Calculated properties

formula  symmetry  functional  V/N [Å³/atom]
Ba₂NiPt₄Sb₃  P4̄m2, No. 115  r2SCAN  23